First-principles data

Calculations on K2Sc2PaSe6 (C2/m) with r²SCAN+rVV10 yield a site-resolved magnetic moment (Pa) of 0.95 μ_B.
Calculations on NiRu3Sc4 (P4/mmm) with r2SCAN yield a modulus of rigidity of 63.9 GPa, a Young's modulus (Y) of 167 GPa, a ν of 0.30, a density of 6.98 g/cm^3, a hydrostatic bulk modulus of 142 GPa and a universal elastic anisotropy index of 0.27.
With r2SCAN, we obtain for PdPt2Pu (P4/mmm) a L* (CIELAB colour) of 79, a CIELAB a* of -2, a b* value of 0.00 and a CIELAB chroma of 2.
With r²SCAN+rVV10, we obtain for RbKSiSeS2 (C2/m) a conduction-band effective mass of 0.93 m_0.
With r²SCAN+U shifted to the HSE06 gap, we obtain for Cs2O12VW3 (R-3m) an ordinary refractive index at 589 nm of 2.26 and a real part of the refractive index for E ∥ c at 589 nm of 2.43.
With r2SCAN, we obtain for the (10-10) surface of Nb3GaSi5 (P3121) a surface formation energy of 2.08 J/m^2.
With r²SCAN+rVV10, we obtain for a tetragonal TiSb2(112)/trigonal SrZn2As2(0001) junction (remark: this method failed a lab check: work of separation) a work per unit area to separate the interface into two free surfaces of 0.892 J/m^2.
With r²SCAN+U, we obtain for F3SV (P21/c) a vibrational Helmholtz free energy at 50 K of 52 meV atom⁻¹, a vibrational Helmholtz free energy at 100 K of 50 meV atom⁻¹, a vibrational Helmholtz free energy at 200 K of 37 meV atom⁻¹, a vibrational Helmholtz free energy at 298 K of 15 meV atom⁻¹, a vibrational Helmholtz free energy at 600 K of -90 meV atom⁻¹ and a vibrational Helmholtz free energy at 1000 K of -286 meV atom⁻¹.
Calculations on NaBa2O (Cmme) with r2SCAN yield a width of the transparency window above the lowest plasmon of 0.79 eV, an energy width of the hyperbolic regime of 0.00 eV, a C* value in CIELAB colour space of 20, a CIELAB L* of 74, an a* (redness/greenness) of 5 and a CIE b* of 19.
With HSE06 with spin–orbit coupling, we obtain for conduction-band electrons in GeN5TaY2 (Cmc21) a maximum power factor per unit relaxation time (PF/τ) at room temperature of 3.7 ×10¹⁰ W/(m K² s), a maximum power factor per unit relaxation time (PF/τ) at 600 K of 10 ×10¹⁰ W/(m K² s) and a maximum power factor per unit relaxation time (PF/τ) at 900 K of 19 ×10¹⁰ W/(m K² s).
Calculations on the (110) facet of Hf2MnRh (P4/mmm) (t_film = 6.7 Å) with HSE06 yield a computed band gap of 0.00 eV.
Calculations on Ag6SeO6 (R-3) (+2% biaxial strain in the (11-20) plane) with PBEsol yield a volume of 13.6 Å3/atom.
With PBEsol, we obtain for BrH4ILiNaO2 (Pm) a conduction-band effective mass of 0.35 m_0.
With r²SCAN+DMFT at 600 K with a fixed double counting, we obtain for W5MnIr6 (Pmm2) (double counting: fixed, bands: r2scan, kelvin: 600) a magnetic-ion share of the DMFT DOS at the gap edge where that share is smaller (0 if gapless or if a wide band sets the gap) of 0.00 %.
Calculations on AcPaPt2Ge2 (P-3m1) with r2SCAN yield an actinium electric field gradient (Vzz) of -18.1 ×10²¹ V/m², an asymmetry parameter of the electric field gradient at Ac of 0.00 and an asymmetry parameter of the electric field gradient at Ge of 0.00.
With r²SCAN+U, we obtain for o-MnO3Tm an elastic constant C11 of 265 GPa, an elastic constant C12 of 166 GPa, an elastic constant C13 of 111 GPa, an elastic constant C22 of 290 GPa, an elastic constant C23 of 129 GPa and an elastic constant C33 of 289 GPa.
Calculations on a (001) thin film of SnTa (around 11 angstroms thick, outermost tin swapped out for gallium) with PBEsol yield an electronic density of states near the Fermi level (within about 0.2 eV) of 0.614 states/eV per atom.
With HSE06, we obtain for Cl6Fr2InNa (Fm-3m) a computed minimum vertical gap between the valence and conduction bands of 4.53 eV, a computed fundamental gap including spin–orbit effects of 4.50 eV and a computed minimum vertical band gap in the presence of SOC of 4.50 eV.
With r2SCAN, we obtain for Zn2Ga3Al7 (P2/m) a n(Zn 3d) per atom summed over filled states of 10, a centre of gravity of the occupied Zn 3d states with respect to the Fermi energy of -7.75 eV, a n(Ga 4s) per atom summed over filled states of 1.2, a centre of gravity of the occupied Ga 4s states with respect to the Fermi energy of -5.97 eV, a n(Ga 4p) per atom summed over filled states of 2.3 and a centre of gravity of the occupied Ga 4p states with respect to the Fermi energy of -4.35 eV.
With r2SCAN, we obtain for Os-189 Moessbauer spectrometry of CdO6OsPb2 (P21/c) an osmium isomer shift δIS (rel. to Ir-189 source) of -0.62 mm/s.
Calculations on RbLi2SbBr6 (R-3) (+0.8% biaxial strain in the (0001) plane) with PBEsol yield a volume of 33.8 Å3/atom.
Calculations on PbBPO5 (P3121) with r2SCAN (remark: has imaginary modes) yield a minimum phonon frequency (negative if imaginary) of -33 1/cm, a maximum phonon wavenumber of 1225 1/cm and a highest zone-centre LO frequency of 1225 1/cm.
Calculations on MoS6TaW (Cm) with rev-vdW-DF2 yield a volume of 18.2 Å3/atom.
With HSE06, we obtain for the (110) facet of Bi2O7Si2 (C2/m) (t_film = 5.6 Å) a computed band gap of 3.91 eV.
Calculations on Cd2O8Sn3 (C2/m) with r²SCAN+D3(BJ) yield a conduction-band effective mass of 0.24 m_0.
With BEEF-vdW, we obtain for Co2Pt2Ni3 (Cm) a magnetization M of 0.84 μB per atom.
With r2SCAN, we obtain for Y3CuAu3 (Imm2) a formation energy per atom of -0.77 eV per atom.
With r2SCAN, we obtain for ordered Hf0.25Zr0.5Ti0.25N (P2/m) a volume of 11.3 Å3/atom.
With r2SCAN, we obtain for CoSc4Zn (F-43m) a computed band gap of 0.00 eV.
Calculations on BaCa10Mg2 (Fmmm) with r2SCAN yield an imaginary part of the dielectric constant due to interband transitions at 0.5 eV of 71, an imaginary part of the dielectric constant due to interband transitions at 0.75 eV of 35, an imaginary part of the dielectric constant due to interband transitions at 1 eV of 17, an imaginary part of the dielectric constant due to interband transitions at 1.25 eV of 9.8, an imaginary part of the dielectric constant due to interband transitions at 1.5 eV of 6.5 and an imaginary part of the dielectric constant due to interband transitions at 2 eV of 3.5.
Calculations on C14H12IN3O6 (P-1) with r²SCAN+rVV10 yield an energy above hull (E_hull) of 400 meV atom⁻¹, a cohesive energy of the solid of 4.87 eV per atom, a density of 1.94 g/cm^3 and an energy of formation including the spin-orbit interaction of -0.182 eV per atom.
Calculations on O2SeSm2 (P-3m1) with r2SCAN yield a modulus of rigidity of 61.9 GPa, a Young's modulus (Y) of 157 GPa, a ν of 0.27, a density of 7.34 g/cm^3, a hydrostatic bulk modulus of 114 GPa and a universal elastic anisotropy index of 0.10.